DFT results

La<sub>3</sub>AgO<sub>6</sub> [P2/m] by vdW-DF2 -> cell volume per atom 16.9 Å³ per atom
NiRhF<sub>6</sub> [R-3], at a temperature of 600 K by r²SCAN+U -> lattice thermal conductivity 4.9 W m-1 K-1, lattice thermal conductivity κ<sub>l</sub> in the absence of isotopic disorder 4.9 W m-1 K-1, κ<sub>lat</sub> (grain size 100 nm) 4.1 W m-1 K-1, thermal diffusivity α (lattice only) 1.5 mm²/s, ρc_v 3.30 MJ/(m³ K), mode-heat-capacity-weighted average anharmonic linewidth as a percentage of frequency 5.2
C5H5O2N3 [P21/m] by r²SCAN+rVV10 -> energy above hull (E<sub>hull</sub>) 375 meV/atom, cohesive energy 4.81 eV/atom, density 1.68 g/cm3
CaNb<sub>2</sub>Al<sub>4</sub> [I4/mmm] by r2SCAN -> mean Bader atomic volume of calcium 13.4 Å³, mean Bader atomic volume of niobium 20.1 Å³, mean Bader atomic volume of aluminum 19.5 Å³
Na<sub>2</sub>LiInBr<sub>2</sub>Cl<sub>4</sub> [P1] by LDA -> cell volume per atom 24.2 Å³ per atom
NiPtZn<sub>6</sub> [P4/mmm], superlattice with 1/1 periodicity by SCAN -> 589 nm reflectivity 59.22 %, real part of the complex refractive index at 589 nm 3.229, 589 nm extinction coefficient 3.713, real part of the complex refractive index at 193 nm 0.996, 193 nm extinction coefficient 2.074
TiV<sub>3</sub>C<sub>2</sub>N<sub>2</sub> [I4/mmm] by PBEsol -> C<sub>33</sub> 650.7 GPa, C<sub>44</sub> 180.3 GPa, Voigt-Reuss-Hill Poisson ratio ν<sub>VRH</sub> 0.232, polycrystalline longitudinal sound velocity 10.09 km/s, shear sound speed (polycrystalline) 5.965 km/s, elastic-constant Debye temperature T<sub>D</sub> 952.8 K
ScNbNi<sub>2</sub>Sn<sub>2</sub> [R3m], at a temperature of 300 K by r2SCAN -> Λ<sub>median</sub> of heat-carrying phonons 60 nm, median group velocity of heat-carrying phonons 2.9 km/s, median relaxation time of heat-carrying phonons 19 ps
double perovskite Cs<sub>2</sub>NaYCl<sub>6</sub>, (111) slab by r²SCAN+rVV10 (remark: about 1.4 eV more on a face of like energy) -> surface EA (semi-local DFT) 0.70 eV, VBM depth below vacuum (semi-local functional) 6.29 eV
NbOF<sub>3</sub> [P2<sub>1</sub>2<sub>1</sub>2<sub>1</sub>] by r2SCAN -> single-crystal elastic constant C44 37.0 GPa, single-crystal elastic constant C55 35.7 GPa, single-crystal elastic constant C66 27.0 GPa
V3B2 on Si(111) by r²SCAN with HSE06 band edges (remark: this method failed its lab check) -> barrier height Φ<sub>Bn</sub> 0.45 eV, barrier height Φ<sub>Bp</sub> 0.67 eV
Zr<sub>8</sub>C<sub>4</sub>ON<sub>3</sub> [R-3m] by r2SCAN -> mean Bader atomic volume of zirconium 11.6 Å³, mean Bader atomic volume of carbon 14.2 Å³, mean Bader atomic volume of oxygen 12.0 Å³, mean Bader atomic volume of nitrogen 13.3 Å³
CsNpNbO<sub>6</sub> [Imma] by r2SCAN -> energy above hull (E<sub>hull</sub>) 0.0 meV/atom, cohesive energy 6.06 eV/atom, density 5.99 g/cm3, formation enthalpy with spin-orbit coupling -2.923 eV/atom
Ga3Se2S [Immm] by PBEsol -> calculated band gap 0.00 eV
C<sub>12</sub>H<sub>17</sub>BO<sub>4</sub>S [P-1] by r²SCAN+rVV10 -> Bader partial charge averaged over C sites 0.15 e, Bader partial charge averaged over H sites 0.04 e, Bader partial charge averaged over B sites 2.29 e, Bader partial charge averaged over O sites -1.25 e, Bader partial charge averaged over S sites 0.27 e
Ge2TeSe [Pm], Pr-for-Ge substitution, Wyckoff site 1a, (x, y, z) = (0, 0, 0), atomic chemical potentials minimizing the defect formation energy by r²SCAN+rVV10 with HSE06 band edges (remark: further charges may be stable) -> defect formation energy at the valence band maximum (q = +1) 1.33 eV, defect formation energy at the valence band maximum (q = 0) 1.53 eV
CoV<sub>2</sub>S<sub>4</sub> [C2/m], (110) slab, top layer S, then V by r2SCAN -> atom-projected moment m of the V atoms closest to the surface 0.85 Bohr magnetons, atom-projected moment m of the Co atoms closest to the surface 2.05 Bohr magnetons
In<sub>3</sub>Ga<sub>2</sub>P<sub>4</sub>As [Imm2], -1.5% biaxial strain parallel to (001) by r2SCAN -> ΔE vs. the undeformed cell 3.734 meV/atom, direction-averaged in-plane stress σ<sub>ip</sub> (positive for tension) -1.694 GPa
K<sub>2</sub>Ti<sub>2</sub>O<sub>5</sub> [C2/m] by PBEsol -> E<sub>onset</sub> (α = 10 μm⁻¹) 3.840 eV, 589 nm reflectivity 11.62 %, real part of the complex refractive index at 589 nm 2.035, 589 nm extinction coefficient 0.000, real part of the complex refractive index at 193 nm 1.938, 193 nm extinction coefficient 0.905
Ti<sub>3</sub>Mn<sub>2</sub>Ga [P4/mmm] by r2SCAN -> 400–700 nm absorption cross section per volume of a sphere in water in the small-particle limit 7.3 μm²/μm³, 700–1350 nm absorption cross section per volume of a sphere in water in the small-particle limit 2.9 μm²/μm³
Pd<sub>6</sub>AuBi [Fm-3m], 197Au Mössbauer parameters by r2SCAN -> nuclear quadrupole splitting of Au 0.00 mm/s
SrMoN<sub>3</sub> [P1], vacancy on the Mo sublattice (VMo), 1a (0.48, 0.51, 0.98) by r²SCAN with HSE06 band edges (remark: further charges may be stable) -> E(4+/3+) - E<sub>VBM</sub> 0.06 eV, E<sub>CBM</sub> - E(4+/3+) 1.36 eV, E(3+/2+) - E<sub>VBM</sub> 0.56 eV, E<sub>CBM</sub> - E(3+/2+) 0.86 eV, E(2+/+) - E<sub>VBM</sub> 0.88 eV, E<sub>CBM</sub> - E(2+/+) 0.54 eV
C<sub>13</sub>H<sub>5</sub>F<sub>5</sub>O<sub>2</sub> [P2<sub>1</sub>] by r²SCAN+rVV10 -> n(F 2p) per atom summed over filled states 5.2, VBM-referenced center of mass of the occupied F 2p partial DOS -6.81 eV
La<sub>3</sub>ScO<sub>6</sub> [R-3], at a temperature of 600 K by r2SCAN -> frequency at 50% cumulative lattice thermal conductivity 48 1/cm, frequency at 90% cumulative lattice thermal conductivity 122 1/cm
KLiPdF<sub>6</sub> [P312] by r2SCAN -> ε(0) 4.6
Al5P2As2Sb [Cm], (010) surface, 6.0 Å film by HSE06 -> valence band maximum below the vacuum level 5.80 eV
Mg<sub>4</sub>S<sub>3</sub>Te [R3m] by r2SCAN -> density 2.648 g/cm3, mean NN distance 2.487 angstrom, cell length a 4.135 angstrom, c-axis lattice parameter 40.78 angstrom, average of the 4 shortest interatomic distances from the Mg site 2.544 angstrom
Cs<sub>2</sub>RbCo(CN)<sub>6</sub> [P2<sub>1</sub>/c] by r2SCAN -> single-crystal elastic constant C11 20.0 GPa, single-crystal elastic constant C12 15.8 GPa, single-crystal elastic constant C13 10.4 GPa, single-crystal elastic constant C22 28.9 GPa, single-crystal elastic constant C23 10.3 GPa, single-crystal elastic constant C33 23.3 GPa
Ca<sub>2</sub>RhB [R3m] by r²SCAN+rVV10 -> single-crystal elastic constant C11 105 GPa, single-crystal elastic constant C12 57.1 GPa, single-crystal elastic constant C13 16.9 GPa, single-crystal elastic constant C33 85.9 GPa, single-crystal elastic constant C44 7.0 GPa, single-crystal elastic constant C14 2.7 GPa
TiTa<sub>3</sub>Nb<sub>2</sub>C<sub>6</sub> [P3m1] by revTPSS -> cell volume per atom 11.0 Å³ per atom
LiAl(NH<sub>2</sub>)<sub>4</sub> [P2<sub>1</sub>/c], Si atom occupying an Al lattice site (SiAl), μ<sub>i</sub> fixed by the host's decomposition phases by r²SCAN+rVV10 with HSE06 band edges (remark: further charges may be stable) -> defect formation energy at the valence band maximum (q = +1) -2.36 eV, defect formation energy at the valence band maximum (q = -1) 7.53 eV
Cu2ZnGeTeS3 [Cm] by r2SCAN -> position of the strongest infrared absorption band 351 1/cm, integrated IR intensity (strongest peak) 288 km/mol, total integrated IR intensity 1697 km/mol, frequency of the highest polar LO mode 364 1/cm